Task: estimate the r2SCAN+U result for the Al4V2O9(0001) surface [P-3c1, #165] (Al-terminated, with 3 O and Al beneath, from the bulk band edges).
Answer: surface ionisation energy 4.7 eV

Q: What does r2SCAN+rVV10 give for 1L α-In2Se3 (octahedral In down) contacted by Al(110) (remark: the sheet didn't stay whole)?
A: The unrelaxed work of separation W_sep is 1.48 J/m2, the interfacial separation d_int is 2.14 Å and the work function Φ of the contact is 4.14 eV.

Q: What does r2SCAN shifted to the HSE06 gap give for K2LiInF6 [Fm-3m, #225]?
A: The direct-transition absorption onset at α = 10 × 10⁴ cm⁻¹ is 8.43 eV, the α at 589 nm (direct transitions only) is 0.00 per μm and the η_max of an ideal 0.5 μm thick solar cell (direct transitions only) is 0.0 %.

Q: What does HSE06 give for Si replacing B (Si_{B}) in KBH4 [P4_2/nmc, #137]?
A: The charge-state transition level (+1/0) referenced to the VBM is 5.26 eV, the charge-state transition level (+1/0) under the CBM is 2.14 eV, the charge-state transition level (0/-1) referenced to the VBM is 5.54 eV and the charge-state transition level (0/-1) under the CBM is 1.86 eV.

Q: What does HSE06 give for MnNb2O6 [P4_2/mnm, #136]?
A: The formation energy is -2.6 eV/atom.

Task: estimate the r2SCAN result for MoPd3Pt12 [P4/mmm, #123].
Answer: saturation magnetic polarisation Js 0.042 T and spin polarization at EF -17 %

Q: What does r2SCAN give for Y2MgIrO6 [R3, #146]?
A: The energy separation to the next valence band of the same spin is 0.08 eV.

Task: estimate the r2SCAN+rVV10 result for Ta2Te2Se [C2/m].
Answer: unscreened plasma frequency 2.38 eV, root-mean-square Fermi velocity 3.65 ×10⁵ m/s, product of resistivity and mean free path 34.4 ×10⁻¹⁶ Ω m², minimum unscreened plasma frequency 0.75 eV, ωp,max 3.69 eV and best-axis ρλ 15.3 ×10⁻¹⁶ Ω m²

Q: What does r2SCAN with HSE06 band edges give for As vacancy in BeZnSn2As4 [I-4] (in the growth that favours it most)?
A: The formation energy in the +1 charge state with the Fermi level at the valence band maximum is 1.34 eV, the formation energy in the 0 charge state with the Fermi level at the valence band maximum is 1.52 eV and the formation energy in the -1 charge state with the Fermi level at the valence band maximum is 2.06 eV.

Q: What does r2SCAN give for Ta3Ca on amorphous HfO2 (remark: a learned potential made the glass)?
A: The Φm of the separated electrode is 2.78 eV and the unrelaxed work of separation is 2.71 J/m2.

Q: What does r2SCAN give for Zn5Ge [Cmmm, #65]?
A: The mean Bader charge on zinc atoms is 0.08 e and the mean Bader charge on germanium atoms is -0.42 e.

Q: What does mTASK give for InO [P4_12_12, #92]?
A: The median ħω of optical transitions is 7.103 eV.

Task: estimate the r2SCAN result for Sr2GeN2 [P4_2/mbc, #135].
Answer: average phonon frequency 251 1/cm, θD (from mean phonon frequency) 482 K, largest phonon band gap 129 1/cm, zero-point energy (ZPE) 46.7 meV atom⁻¹ and heat capacity per unit mass at constant volume and 298 K 0.389 J/(g K)

Task: estimate the r2SCAN result for NiRh4ZnGa2 [P4/mmm, #123].
Answer: computed band gap 0.0 eV

Q: What does r2SCAN give for V4Mo2Ga3C3 [C2/c, #15]?
A: The 3d orbital population per V atom (occupied states) is 3.9, the occupied V 3d band center relative to the Fermi level is -2.74 eV, the 4d orbital population per Mo atom (occupied states) is 5.2, the occupied Mo 4d band center relative to the Fermi level is -3.59 eV, the 4s orbital population per Ga atom (occupied states) is 1.1 and the occupied Ga 4s band center relative to the Fermi level is -6.83 eV.

Task: estimate the r2SCAN result for ZnRu2O6 [P321] (remark: without LO-TO splitting).
Answer: ω_max(Γ) 712 1/cm

Q: What does SevenNet-0 (machine-learned potential) give for Ba2HfGeO6 [P4/mmm, #123]?
A: The formation energy is -2.8 eV/atom.

Task: estimate the r2SCAN+rVV10 result for Cu2(SeH)Se [C2/m].
Answer: 3d-projected local density of states at the Fermi level per eV per copper atom 0.48, 1s-projected local density of states at the Fermi level per eV per hydrogen atom 0.011 and 4p-projected local density of states at the Fermi level per eV per selenium atom 0.63

Task: estimate the r2SCAN result for monoclinic Sr2CaWO6.
Answer: conduction-band effective mass along b 0.92 m_e, electron effective mass at 6° from the a axis 1.1 m_e and conduction-band effective mass at 6° from the normal to the (001) plane 1.6 m_e

Task: estimate the HSE06 with spin–orbit coupling result for AgTaS3 [Cmcm, #63].
Answer: intrinsic a-axis thermopower at 300 K -236 uV/K, intrinsic a-axis thermopower at 600 K -125 uV/K, intrinsic a-axis thermopower at 900 K -98 uV/K, undoped thermopower at 300 K with ∇T along b -213 uV/K, undoped thermopower at 600 K with ∇T along b -100 uV/K and undoped thermopower at 900 K with ∇T along b -60 uV/K

Task: estimate the r2SCAN result for BaPbO2 [P21/c].
Answer: electron effective mass 0.45 m_e

Q: What does LAK give for CaZnSiTe4 [I-4]?
A: The volume is 37 Å³/atom.

Task: estimate the r2SCAN result for Th4AmO10 [I4/mmm, #139].
Answer: Im ε_inter at ħω = 0.5 eV 3.7, Im ε_inter at ħω = 0.75 eV 0.02, Im ε_inter at ħω = 1 eV 0.34, Im ε_inter at ħω = 1.25 eV 0.69, Im ε_inter at ħω = 1.5 eV 0.71 and Im ε_inter at ħω = 2 eV 0.33

Task: estimate the r2SCAN+U result for SrMgVF6 [P-31c].
Answer: electric field gradient Vzz at F -3.75 ×10²¹ V/m² and η of the EFG at F 0.63

Task: estimate the r2SCAN result for Sc3MgO [Cm, #8].
Answer: distance between the nearest scandium and oxygen atoms 2.01 Å, distance between the nearest magnesium and oxygen atoms 2.84 Å and minimum Mg–Mg interatomic distance 3.13 Å

Q: What does HSE06 give for Fe2BP3O12 [P63/m]?
A: The computed smallest valence-to-conduction band separation at the same k-point is 4.19 eV.

Task: estimate the r2SCAN result for Cd4Zn3Te7 [R3m, #160].
Answer: formation energy -0.5 eV/atom

Task: estimate the r2SCAN result for V2O3(SeO3)2 [P21/c].
Answer: 44 component of the elastic stiffness tensor in Voigt notation 31.9 GPa, 55 component of the elastic stiffness tensor in Voigt notation 18.6 GPa, 66 component of the elastic stiffness tensor in Voigt notation 40.0 GPa, 15 component of the elastic stiffness tensor in Voigt notation -1.3 GPa, 25 component of the elastic stiffness tensor in Voigt notation 2.8 GPa and 35 component of the elastic stiffness tensor in Voigt notation 2.2 GPa

Task: estimate the r2SCAN result for V2MoSi [Ama2, #40].
Answer: distance between the nearest vanadium and molybdenum atoms 2.36 Å, minimum V–V interatomic distance 2.36 Å and distance between the nearest vanadium and silicon atoms 2.63 Å

Task: estimate the r2SCAN result for BaSrGe3 [Cmcm, #63].
Answer: width of the energy range where the principal components of Re ε differ in sign 0.00 eV and average imaginary part of the interband relative permittivity (800–2500 nm) 15

Task: estimate the r2SCAN+rVV10 result for Ca3DyAs3 [Cc].
Answer: distance between the nearest dysprosium and arsenic atoms 2.84 Å and distance between the nearest calcium and arsenic atoms 2.90 Å

Q: What does r2SCAN give for Mn4Ni15Ga [P4/mmm]?
A: The distance between the nearest nickel and gallium atoms is 2.49 Å, the minimum Ni–Ni interatomic distance is 2.49 Å and the distance between the nearest manganese and nickel atoms is 2.51 Å.